Crystal, Space group, Method, Total spin moment per formula unit [μB]
Cs2AuSb, Cmcm, DFT (PBE), 0.00